Computed values

- TaMoC2 (P-3m1): DFT (PBE) lowest optical phonon frequency at Γ (imaginary shown as negative) 138.1 cm⁻¹
- L11 PtCu (R-3m), +4.5% uniaxial strain along [0001]: DFT (PBEsol) lowest optical phonon frequency at Γ (imaginary shown as negative) 95.93 cm⁻¹, phonon-induced electrical resistivity parallel to the basal plane at 300 K 3.307 μΩ·cm, ρ_ph(300 K) along c 4.614 μΩ·cm, EPC constant λ 0.168, conduction-electron mean free path at 300 K 23.35 nm